HSE06 hybrid DFT predicts that C12H9FN2O (space group Cc) has a calculated energy band gap of 3.95 eV.